r2SCAN+rVV10 shifted to the HSE06 gap gives MgPbCa2Te4 (P2/m, no. 10) a refractive index at long wavelengths of 2.86, an electronic permittivity of 8.19, a refractive index at 589 nm of 3.21, a birefringence at long wavelengths of 0.059, a birefringence at 589 nm of 0.108 and an onset of direct absorption at 1 per μm of 2.79 eV.

r2SCAN shifted to the HSE06 gap predicts that BeAgF3 (C2/c, no. 15) has a refractive index at long wavelengths of 1.53, an electronic permittivity of 2.33, a refractive index at 589 nm of 1.54, a birefringence at long wavelengths of 0.034, a birefringence at 589 nm of 0.037 and a Abbe number of 65.

r2SCAN shifted to the HSE06 gap gives AgNa2PS4 (Pmn2_1, no. 31) a refractive index at long wavelengths of 2.18, an electronic permittivity of 4.73, a refractive index at 589 nm of 2.28, a birefringence at long wavelengths of 0.078, a birefringence at 589 nm of 0.107 and a Abbe number of 15.

r2SCAN shifted to the HSE06 gap+SOC gives BiTlOSe (P4/nmm, no. 129) a refractive index at long wavelengths of 3.65, an electronic permittivity of 13.3, a refractive index at 589 nm of 5.01, a birefringence at long wavelengths of 0.382, a birefringence at 589 nm of 1.222 and an onset of direct absorption at 1 per μm of 0.99 eV.

r2SCAN shifted to the HSE06 gap predicts that Cu3BaF9 (Amm2, no. 38) has a refractive index at long wavelengths of 2.54, an electronic permittivity of 6.45, a refractive index at 589 nm of 1.15, a birefringence at long wavelengths of 1.113, a birefringence at 589 nm of 2.180 and an onset of direct absorption at 1 per μm of 1.17 eV.

r2SCAN+rVV10 shifted to the HSE06 gap gives C5H6NO3P (Pna2_1, no. 33) a refractive index at long wavelengths of 1.71, an electronic permittivity of 2.91, a refractive index at 589 nm of 1.74, a birefringence at long wavelengths of 0.219, a birefringence at 589 nm of 0.238 and a Abbe number of 33.

r2SCAN+rVV10 shifted to the HSE06 gap predicts that C3H5N13O2 (C2/c, no. 15) has a refractive index at long wavelengths of 1.79, an electronic permittivity of 3.20, a refractive index at 589 nm of 1.83, a birefringence at long wavelengths of 0.242, a birefringence at 589 nm of 0.266 and a Abbe number of 26.

r2SCAN+U shifted to the HSE06 gap predicts that ZnFe2(PO4)2 (C2/c) has a refractive index at long wavelengths of 1.76, an electronic permittivity of 3.11, a refractive index at 589 nm of 1.79, a birefringence at long wavelengths of 0.005, a birefringence at 589 nm of 0.007 and a Abbe number of 46.

r2SCAN+U shifted to the HSE06 gap gives Fe8O9 (P-1) a refractive index at long wavelengths of 2.27, an electronic permittivity of 5.14, a refractive index at 589 nm of 2.59, a birefringence at long wavelengths of 0.102, a birefringence at 589 nm of 0.583 and an onset of direct absorption at 1 per μm of 1.93 eV.

r2SCAN shifted to the HSE06 gap+SOC predicts that SrNpN3 (C2/m) has a refractive index at long wavelengths of 3.51, an electronic permittivity of 12.3, a refractive index at 589 nm of 3.39, a birefringence at long wavelengths of 0.934, a birefringence at 589 nm of 0.552 and an onset of direct absorption at 1 per μm of 1.03 eV.

r2SCAN+rVV10 shifted to the HSE06 gap predicts that Sr8P5Cl (I-4, no. 82) has a refractive index at long wavelengths of 2.62, an electronic permittivity of 6.86, a refractive index at 589 nm of 3.05, a birefringence at long wavelengths of 0.050, a birefringence at 589 nm of 0.135 and an onset of direct absorption at 1 per μm of 2.29 eV.

r2SCAN+rVV10 shifted to the HSE06 gap gives ULi2At6 (P-31m, no. 162) a refractive index at long wavelengths of 2.22, an electronic permittivity of 4.91, a refractive index at 589 nm of 2.38, a birefringence at long wavelengths of 0.028, a birefringence at 589 nm of 0.034 and an onset of direct absorption at 1 per μm of 2.25 eV.

r2SCAN shifted to the HSE06 gap predicts that aluminum thallium sulfate (P-3m1, no. 164) has a refractive index at long wavelengths of 1.63, an electronic permittivity of 2.65, a refractive index at 589 nm of 1.64, a birefringence at long wavelengths of 0.011, a birefringence at 589 nm of 0.011 and a Abbe number of 62.

r2SCAN shifted to the HSE06 gap gives PuK2O3 (C2/m, no. 12) a refractive index at long wavelengths of 1.90, an electronic permittivity of 3.59, a refractive index at 589 nm of 1.97, a birefringence at long wavelengths of 0.194, a birefringence at 589 nm of 0.273 and a Abbe number of 11.

r2SCAN+rVV10 shifted to the HSE06 gap predicts that GeSbTe3 (R-3, no. 148) has a refractive index at long wavelengths of 4.37, an electronic permittivity of 19.1, a refractive index at 589 nm of 4.70, a birefringence at long wavelengths of 0.275, a birefringence at 589 nm of 0.108 and an onset of direct absorption at 1 per μm of 0.85 eV.

r2SCAN+rVV10 shifted to the HSE06 gap predicts that CdPbRb2Br6 (Fm-3m, no. 225) has a refractive index at long wavelengths of 1.95, an electronic permittivity of 3.81, a refractive index at 589 nm of 2.05, a Abbe number of 12, an onset of direct absorption at 1 per μm of 3.51 eV and a theoretical onset above band gap of 0.91 eV.

r2SCAN shifted to the HSE06 gap gives Ba2GaNbO6 (Fm-3m) a refractive index at long wavelengths of 2.12, an electronic permittivity of 4.50, a refractive index at 589 nm of 2.17, a Abbe number of 31, an onset of direct absorption at 1 per μm of 4.93 eV and a theoretical onset above band gap of 0.11 eV.

r2SCAN shifted to the HSE06 gap predicts that SrTiAs2O8 (P-3, no. 147) has a refractive index at long wavelengths of 1.87, an electronic permittivity of 3.51, a refractive index at 589 nm of 1.91, a birefringence at long wavelengths of 0.021, a birefringence at 589 nm of 0.021 and a Abbe number of 29.

r2SCAN shifted to the HSE06 gap gives ZnHgNa2F8 (P-1, no. 2) a refractive index at long wavelengths of 1.84, an electronic permittivity of 3.40, a refractive index at 589 nm of 2.19, a birefringence at long wavelengths of 0.666, a birefringence at 589 nm of 1.425 and an onset of direct absorption at 1 per μm of 1.56 eV.

r2SCAN+U shifted to the HSE06 gap gives Nb2CeK3O8 (P-3m1, no. 164) a refractive index at long wavelengths of 1.75, an electronic permittivity of 3.06, a refractive index at 589 nm of 1.78, a birefringence at long wavelengths of 0.067, a birefringence at 589 nm of 0.070 and a Abbe number of 42.

r2SCAN+rVV10 shifted to the HSE06 gap gives Cs5RbCl6 (C2/m) a refractive index at long wavelengths of 1.57, an electronic permittivity of 2.47, a refractive index at 589 nm of 1.59, a birefringence at long wavelengths of 0.000, a birefringence at 589 nm of 0.000 and a Abbe number of 49.

r2SCAN+rVV10 shifted to the HSE06 gap gives C13H6F5N (P-1, no. 2) a refractive index at long wavelengths of 1.89, an electronic permittivity of 3.57, a refractive index at 589 nm of 2.03, a birefringence at long wavelengths of 0.793, a birefringence at 589 nm of 1.048 and an onset of direct absorption at 1 per μm of 3.14 eV.

r2SCAN shifted to the HSE06 gap gives strontium hydride fluoride (Pnma, no. 62) a refractive index at long wavelengths of 1.61, an electronic permittivity of 2.59, a refractive index at 589 nm of 1.64, a birefringence at long wavelengths of 0.020, a birefringence at 589 nm of 0.024 and a Abbe number of 35.

r2SCAN shifted to the HSE06 gap gives triple perovskite Ir2Ba3NaO9 (P6_3/mmc, no. 194) a refractive index at long wavelengths of 2.64, an electronic permittivity of 6.98, a birefringence at long wavelengths of 0.530, a birefringence at 589 nm of 0.560 and an onset of direct absorption at 1 per μm of 1.15 eV.